CaZnPCl (P63mc), temperature: 300; PET-MAD, anharmonic (SCPH), static frequency at 300 K, on a structure that the potential relaxed and DFT didn't; static frequency of the lowest Γ-point optical phonon at 300 K from SCPH with a machine-learned potential 42 cm^-1
CsKPt3Se4 (Fmm2), temperature: 300; PET-OMAD, anharmonic (SCPH), static frequency at 300 K, on a structure that the potential relaxed and DFT didn't; static frequency of the lowest Γ-point optical phonon at 300 K from SCPH with a machine-learned potential 46 cm^-1